First-principles data

Task: estimate the DFT (r2SCAN) result for kyanite (Al2SiO5) (space group P-1, no. 2).
Answer: electron effective mass in the lightest direction 0.42 m_0, effective electron mass m_n* in the direction of largest mass 0.43 m_0, CB to CB+1 separation ΔE at the CBM k-point 1.81 eV, smallest vertical gap to the next band up among states near the conduction band edge 1.72 eV, energy separation between the CBM and the opposite-spin conduction band edge 0.00 eV and effective hole mass m_h* along the direction of smallest mass 1.73 m_0